DFT results

orthorhombic Cr4Sc2Si5 (space group Ibam, orthorhombic)
functional: r2SCAN meta-GGA
electric field gradient Vzz at Sc: 1.39 ×10²¹ V/m²
EFG asymmetry parameter η at the Sc site: 0.92
unsigned quadrupole coupling constant (QCC) of Sc: 7.42 MHz
highest zero-field quadrupole resonance frequency of the Sc nuclei: 1.44 MHz

tetragonal CCo2NiZn (space group P4/mmm, tetragonal)
functional: r2SCAN meta-GGA
electric field gradient Vzz at C: -0.04 ×10²¹ V/m²
EFG asymmetry parameter η at the C site: 0.00

monoclinic CdHNO4 (space group P2_1/c, monoclinic)
functional: r2SCAN meta-GGA
electric field gradient Vzz at H: 3.81 ×10²¹ V/m²
EFG asymmetry parameter η at the H site: 0.03
unsigned quadrupole coupling constant (QCC) of H: 0.264 MHz
highest zero-field quadrupole resonance frequency of the H nuclei: 0.200 MHz

orthorhombic Ho2LaO7Ta (space group Cmcm, orthorhombic)
functional: r2SCAN meta-GGA
electric field gradient Vzz at La: 17.9 ×10²¹ V/m²
EFG asymmetry parameter η at the La site: 0.65
unsigned quadrupole coupling constant (QCC) of La: 88.9 MHz
highest zero-field quadrupole resonance frequency of the La nuclei: 18.2 MHz
electric field gradient Vzz at Ta: 30.5 ×10²¹ V/m²
EFG asymmetry parameter η at the Ta site: 0.23

monoclinic Br5GaZr (space group C2/c, monoclinic)
functional: r2SCAN+rVV10
electric field gradient Vzz at Ga: -1.26 ×10²¹ V/m²
EFG asymmetry parameter η at the Ga site: 0.34
unsigned quadrupole coupling constant (QCC) of Ga: 5.21 MHz
highest zero-field quadrupole resonance frequency of the Ga nuclei: 2.66 MHz
electric field gradient Vzz at Zr: 11.2 ×10²¹ V/m²
EFG asymmetry parameter η at the Zr site: 0.16

triclinic C16H14ClNO3S (space group P1, triclinic)
functional: r2SCAN+rVV10
electric field gradient Vzz at N: -7.61 ×10²¹ V/m²
EFG asymmetry parameter η at the N site: 0.09
unsigned quadrupole coupling constant (QCC) of N: 3.76 MHz
highest zero-field quadrupole resonance frequency of the N nuclei: 2.91 MHz
electric field gradient Vzz at S: 16.4 ×10²¹ V/m²
EFG asymmetry parameter η at the S site: 0.78

orthorhombic AgHfInS3 (space group Cmcm, orthorhombic)
functional: r2SCAN meta-GGA
electric field gradient Vzz at Ag: -8.56 ×10²¹ V/m²
EFG asymmetry parameter η at the Ag site: 0.63
electric field gradient Vzz at In: -14.1 ×10²¹ V/m²
EFG asymmetry parameter η at the In site: 0.72
unsigned quadrupole coupling constant (QCC) of In: 263 MHz
highest zero-field quadrupole resonance frequency of the In nuclei: 41.9 MHz

tetragonal Ga4TaZn2 (space group I4/mmm, tetragonal)
functional: r2SCAN meta-GGA
electric field gradient Vzz at Ta: 1.63 ×10²¹ V/m²
EFG asymmetry parameter η at the Ta site: 0.00
unsigned quadrupole coupling constant (QCC) of Ta: 125 MHz
highest zero-field quadrupole resonance frequency of the Ta nuclei: 26.8 MHz
electric field gradient Vzz at Zn: -5.30 ×10²¹ V/m²
EFG asymmetry parameter η at the Zn site: 0.55

orthorhombic Cr2O8SnTe (space group Cmmm, orthorhombic)
functional: r2SCAN+U
electric field gradient Vzz at Cr: -1.90 ×10²¹ V/m²
EFG asymmetry parameter η at the Cr site: 0.26
unsigned quadrupole coupling constant (QCC) of Cr: 6.91 MHz
highest zero-field quadrupole resonance frequency of the Cr nuclei: 3.49 MHz
electric field gradient Vzz at Sn: 14.8 ×10²¹ V/m²
EFG asymmetry parameter η at the Sn site: 0.98

Ag2ZnIn (space group P4/mmm)
functional: r2SCAN meta-GGA
electric field gradient Vzz at Ag: -0.72 ×10²¹ V/m²
EFG asymmetry parameter η at the Ag site: 0.00
electric field gradient Vzz at Zn: 2.52 ×10²¹ V/m²
EFG asymmetry parameter η at the Zn site: 0.00
unsigned quadrupole coupling constant (QCC) of Zn: 7.42 MHz
highest zero-field quadrupole resonance frequency of the Zn nuclei: 2.23 MHz

orthorhombic CoGeY (space group Pnma, orthorhombic)
functional: r2SCAN meta-GGA
electric field gradient Vzz at Y: -3.94 ×10²¹ V/m²
EFG asymmetry parameter η at the Y site: 0.65
electric field gradient Vzz at Co: -5.13 ×10²¹ V/m²
EFG asymmetry parameter η at the Co site: 0.68
unsigned quadrupole coupling constant (QCC) of Co: 52.1 MHz
highest zero-field quadrupole resonance frequency of the Co nuclei: 10.6 MHz

LaPdScS3 (space group P21/m)
functional: r2SCAN meta-GGA
electric field gradient Vzz at La: 7.16 ×10²¹ V/m²
EFG asymmetry parameter η at the La site: 0.20
unsigned quadrupole coupling constant (QCC) of La: 35.7 MHz
highest zero-field quadrupole resonance frequency of the La nuclei: 7.61 MHz
electric field gradient Vzz at Sc: -2.18 ×10²¹ V/m²
EFG asymmetry parameter η at the Sc site: 0.60

rhombohedral Ir9LaY2 (space group R-3m, rhombohedral)
functional: r2SCAN meta-GGA
electric field gradient Vzz at La: 13.8 ×10²¹ V/m²
EFG asymmetry parameter η at the La site: 0.00
unsigned quadrupole coupling constant (QCC) of La: 68.7 MHz
highest zero-field quadrupole resonance frequency of the La nuclei: 14.7 MHz
electric field gradient Vzz at Y: 2.76 ×10²¹ V/m²
EFG asymmetry parameter η at the Y site: 0.00

orthorhombic PPtSi (space group Pbca, orthorhombic)
functional: r2SCAN meta-GGA
electric field gradient Vzz at Si: 6.43 ×10²¹ V/m²
EFG asymmetry parameter η at the Si site: 0.57
electric field gradient Vzz at P: 3.09 ×10²¹ V/m²
EFG asymmetry parameter η at the P site: 0.94

orthorhombic Cr2CuS4 (space group Pnma, orthorhombic)
functional: r2SCAN meta-GGA
electric field gradient Vzz at Cu: 3.56 ×10²¹ V/m²
EFG asymmetry parameter η at the Cu site: 0.96
unsigned quadrupole coupling constant (QCC) of Cu: 18.9 MHz
highest zero-field quadrupole resonance frequency of the Cu nuclei: 10.8 MHz

tetragonal ordered Mg0.25Hg0.75Te (space group I-42m, tetragonal)
functional: r2SCAN+rVV10
electric field gradient Vzz at Mg: 0.00 ×10²¹ V/m²
electric field gradient Vzz at Te: -17.4 ×10²¹ V/m²
EFG asymmetry parameter η at the Te site: 0.01

orthorhombic Ca4N2PbTl (space group Amm2, orthorhombic)
functional: r2SCAN meta-GGA
electric field gradient Vzz at Tl: 18.6 ×10²¹ V/m²
EFG asymmetry parameter η at the Tl site: 0.37
electric field gradient Vzz at Pb: 36.1 ×10²¹ V/m²
EFG asymmetry parameter η at the Pb site: 0.22

tetragonal Ga8PdSc2 (space group P4/mmm, tetragonal)
functional: r2SCAN meta-GGA
electric field gradient Vzz at Sc: -0.44 ×10²¹ V/m²
EFG asymmetry parameter η at the Sc site: 0.00
unsigned quadrupole coupling constant (QCC) of Sc: 2.35 MHz
highest zero-field quadrupole resonance frequency of the Sc nuclei: 0.504 MHz

triclinic KO8 (space group P1, triclinic)
functional: r2SCAN+rVV10
electric field gradient Vzz at K: 1.64 ×10²¹ V/m²
EFG asymmetry parameter η at the K site: 0.75
unsigned quadrupole coupling constant (QCC) of K: 2.39 MHz
highest zero-field quadrupole resonance frequency of the K nuclei: 1.30 MHz

tetragonal AgPS4Zn (space group I-4, tetragonal)
functional: r2SCAN meta-GGA
electric field gradient Vzz at Ag: 2.82 ×10²¹ V/m²
EFG asymmetry parameter η at the Ag site: 0.00
electric field gradient Vzz at Zn: 0.175 ×10²¹ V/m²
EFG asymmetry parameter η at the Zn site: 0.00
unsigned quadrupole coupling constant (QCC) of Zn: 0.516 MHz
highest zero-field quadrupole resonance frequency of the Zn nuclei: 0.155 MHz

CaSnSb (space group Cmcm)
functional: r2SCAN+rVV10
electric field gradient Vzz at Sb: -35.6 ×10²¹ V/m²
EFG asymmetry parameter η at the Sb site: 0.75
unsigned quadrupole coupling constant (QCC) of Sb: 467 MHz
highest zero-field quadrupole resonance frequency of the Sb nuclei: 129 MHz

orthorhombic Ag5ScZn2 (space group Amm2, orthorhombic)
functional: r2SCAN meta-GGA
electric field gradient Vzz at Sc: 0.40 ×10²¹ V/m²
EFG asymmetry parameter η at the Sc site: 0.07
unsigned quadrupole coupling constant (QCC) of Sc: 2.11 MHz
highest zero-field quadrupole resonance frequency of the Sc nuclei: 0.451 MHz

PdPt3Sb2 (space group C2/m)
functional: r2SCAN meta-GGA
electric field gradient Vzz at Pd: -4.99 ×10²¹ V/m²
unsigned quadrupole coupling constant (QCC) of Pd: 79.6 MHz
highest zero-field quadrupole resonance frequency of the Pd nuclei: 23.0 MHz

monoclinic Br2HfI4Tl2 (space group C2/m, monoclinic)
functional: r2SCAN+rVV10
electric field gradient Vzz at I: 16.0 ×10²¹ V/m²
EFG asymmetry parameter η at the I site: 0.68
unsigned quadrupole coupling constant (QCC) of I: 266 MHz
highest zero-field quadrupole resonance frequency of the I nuclei: 74.2 MHz
electric field gradient Vzz at Br: 10.3 ×10²¹ V/m²
EFG asymmetry parameter η at the Br site: 0.10